First-principles data

When Fe3Co (phase not stated) is measured, the saturation moment per atom is 2.5 μB (approximate peak value of Fe-Co alloys near this composition). Fe3Co (space group Pmmn) was studied in DFT-r2SCAN (remark: doubtful: it relaxed to a cell whose proportions differ from the given one's by over 8%), where its magnetic moment equals 2.53 μB/atom.

Within HSE06+D3, 3R-GaSe is found to have a magnetic moment of 0.00 μB/atom.

Co3Ir7 (space group C2/m) was studied in DFT-r2SCAN, where its magnetic moment equals 0.00 μB/atom.

Within DFT-r2SCAN, Cr4Fe (space group C2/m) is found to have a magnetic moment of 0.00 μB/atom.

LaAl3N4 (space group I-42m) was studied in DFT-r2SCAN, where its magnetic moment equals 0.00 μB/atom.

Zr5FeSn3 (space group P63/mcm) was studied in DFT-r2SCAN, where its magnetic moment equals 0.13 μB/atom.

Within r2SCAN+U, Co3AsO6 (space group R3) is found to have a magnetic moment of 0.00 μB/atom.

Within DFT-r2SCAN, Rh3NiGa2 (space group P-3m1) (+2.25% shear strain between [0001] and [11-20]) (remark: doubtful: two programs disagree under PBEsol) is found to have a magnetic moment of 0.30 μB/atom.

Within r2SCAN+rVV10, V3Si4O10F2 (space group C2/m) is found to have a magnetic moment of 0.00 μB/atom.

Within DFT-r2SCAN, Y5Si4 (space group P21/c) is found to have a magnetic moment of 0.14 μB/atom.

Within DFT-r2SCAN, Gd2AgAl3 (space group R-3m) is found to have a magnetic moment of 0.00 μB/atom.

HoScTe (space group P4/nmm) was studied in r2SCAN+rVV10 (remark: 4f moments left out; the magnetic order is undecided), where its magnetic moment equals 0.00 μB/atom.

Ra2ScOsO6 (space group Fm-3m) was studied in DFT-r2SCAN, where its magnetic moment equals 0.00 μB/atom.

Within DFT-r2SCAN, Sc2Mn2Si2C (space group I4/mmm) is found to have a magnetic moment of 0.00 μB/atom.

Within DFT-r2SCAN, PdSi3P4 (space group Pmn21) is found to have a magnetic moment of 0.00 μB/atom.

Pm5Ni2 (space group C2/c) was studied in DFT-r2SCAN (remark: 4f moments left out), where its magnetic moment equals 0.00 μB/atom.

Ti2NbWC4 (space group Cmmm) was studied in DFT-r2SCAN, where its magnetic moment equals 0.00 μB/atom.

ThSbTe (space group P4/nmm) was studied in DFT-r2SCAN, where its magnetic moment equals 0.00 μB/atom.

K2BaMnBr6 (space group P-3m1) was studied in DFT-r2SCAN, where its magnetic moment equals 0.50 μB/atom.

CuBi2MnO6 (space group C2/m) was studied in PBEsol+SOC (remark: not the ground state), where its magnetic moment equals 0.39 μB/atom.

Within optB86b-vdW, LiGe2N3 (space group Cmc21) is found to have a magnetic moment of 0.00 μB/atom.

Within DFT-r2SCAN, AgF2 (space group Cmce) is found to have a magnetic moment of 0.00 μB/atom.

BaPdF5 (space group C2/c) was studied in DFT-r2SCAN, where its magnetic moment equals 0.00 μB/atom.

Within DFT-PBEsol, V2W3O12 (space group Pbcn) is found to have a magnetic moment of 0.24 μB/atom.